DFT-PBEsol gives VZrB2 (space group P4/mmm) (with the lattice vectors of ZrVC2) a density of states within about 0.2 eV of the Fermi level of 0.338 states/eV per atom, a mean Fermi velocity of 6.666 10⁵ m/s, a Drude plasma energy (mean over directions) of 6.237 eV, a Drude plasma energy (in the basal plane) of 6.134 eV, a Drude plasma energy (along c) of 6.439 eV and a resistivity times mean free path, ρλ (mean over directions) of 8.869 10⁻¹⁶ Ω m².